{"formula": "monoclinic MnIrTe4", "sg": "P2/m", "xc": "r2SCAN+rVV10", "volume of the conventional unit cell (Z = 1) [Å³]": 152.2}
{"formula": "hexagonal SrNi2Mg3", "sg": "P6/mmm", "xc": "PET-OMat-S (machine-learned potential)", "unit cell volume (Z = 1) [Å³]": 124.5}
{"formula": "tetragonal SrNi2Si2", "sg": "I4/mmm", "xc": "BEEF-vdW", "conventional cell volume [Å³]": 168.7, "number of atoms in the cell": 10}
{"formula": "PbGe2Cl6", "sg": "C2/m", "xc": "SevenNet-l3i5 (machine-learned potential)", "remark": "doubtful: it relaxed to a cell whose proportions differ from the given one's by over 8%", "cell volume [Å³]": 717.5, "number of atoms in the cell": 18, "volume per atom [Å³]": 39.86}